P213 CoSi(110) on P21/c As2Se3(010) by r²SCAN+rVV10 (remark: this method failed a lab check: work of separation) -> separation work 0.821 J/m^2
TaRh₃Al₂ (P4/mmm) by r2SCAN -> volume per atom 14.0 Å³/atom
Cs₂LiAlP₂ (Ibam) by r²SCAN+rVV10 shifted to the HSE06 gap -> theoretical onset energy in excess of the band gap E_g 0.30 eV, direct optical absorption onset E_onset at 10 μm⁻¹ 3.13 eV, direct absorption coefficient at 589 nm 0.00 per μm, ideal solar cell efficiency η (thickness L = 0.5 μm, direct absorption) 9.3 %
CdAsP (I2₁2₁2₁) by LDA -> volume per atom 22.5 Å³/atom
MnCu₃ (I4/mmm) by r2SCAN -> reflectance (λ = 450 nm) 48 %, reflectance (λ = 550 nm) 48 %, reflectance (λ = 633 nm) 53 %, reflectance (λ = 650 nm) 54 %
K₂Cd₃Te₄ (Pnma) by r²SCAN+rVV10 -> volume per atom 34.6 Å³/atom
fcc Cu(100)/orthorhombic InPO₄(010) by r²SCAN+rVV10 with HSE06 band edges (remark: this method failed a lab check: a barrier's change between two metals on one substrate) -> Schottky barrier to the conduction band 1.51 eV, Schottky barrier to the valence band 3.02 eV
MgMn₃CrO₈ (Cm) by r²SCAN+U -> average spin moment per Cr atom including induced moments 3 Bohr magnetons
Ti₇SiN₈ (Fm3̄m) by r2SCAN -> electron-phonon resistivity at 300 K 35.0 μΩ cm
SrCo2Fe(PO4)3 (Imma) by r²SCAN+U -> total magnetic moment per atom 0.00 μ_B/atom
MgNiF5 (C2/c) by r²SCAN+U -> crystallographic density D_x 3.67 g/cm³
C₂₂H₂₂N₆O₄ (P1̄) by r²SCAN+rVV10 -> ΔH_f -0.18 eV/atom
BaLaTi₂O₆ (P4/mmm) by r²SCAN+U -> ε_2 at 0.5 eV excluding the intraband (Drude) term 1.2, ε_2 at 0.75 eV excluding the intraband (Drude) term 0.52, ε_2 at 1 eV excluding the intraband (Drude) term 0.31, ε_2 at 1.25 eV excluding the intraband (Drude) term 0.17, ε_2 at 1.5 eV excluding the intraband (Drude) term 0.40, ε_2 at 2 eV excluding the intraband (Drude) term 0.41
V6Sn2C (P-62m) by r2SCAN -> total magnetic moment per atom 0.00 μ_B/atom
CeV₂Al₂₀ (Fd3̄m) by r2SCAN -> Al 3p orbital occupancy per atom 2.1, occupied Al 3p band center relative to the Fermi level -4.29 eV
HgFe2Cl6 (P21/c) by r²SCAN+U+rVV10 -> net spin magnetisation including spin-orbit coupling 1.00 μB per formula unit